{"compound": "AlAg₅", "space_group": "P4/mmm, No. 123", "method": "vdW-DF-C09", "cell volume [Å³]": 99.53, "number of atoms in the cell": 6, "volume per atom [Å³]": 16.59}
{"compound": "CNCl", "space_group": "Pmmn, No. 59", "method": "r2SCAN+rVV10", "conventional cell volume (6 atoms) [Å³]": 114.4}
{"compound": "PdIr₃Sm₂Si₄", "space_group": "P4̄m2, No. 115", "method": "HSEsol", "cell volume (10 atoms) [Å³]": 166.2, "volume per atom [Å³]": 16.62}
{"compound": "η-Mn₃N₂", "method": "DFT-r2SCAN", "remark": "not the ground state", "cell volume V [Å³]": 103.6, "number of formula units Z": 2}
{"compound": "In₂O₃", "space_group": "C2/m, No. 12", "method": "DFT-HSE06", "volume of the unit cell [Å³]": 263.2, "number of atoms in the cell": 20}
{"compound": "Cs₂AsCl₅", "space_group": "I4mm, No. 107", "method": "DFT-r2SCAN", "volume of the unit cell (Z = 2) [Å³]": 560.6}
{"compound": "AgCaP", "space_group": "P6̄2m, No. 189", "method": "DFT-r2SCAN", "volume of the conventional unit cell [Å³]": 179.1, "number of atoms in the cell": 9}
{"compound": "CoI₂·2H₂O", "space_group": "P1̄, No. 2", "method": "r2SCAN+U+rVV10", "unit cell volume (Z = 1) [Å³]": 146.8}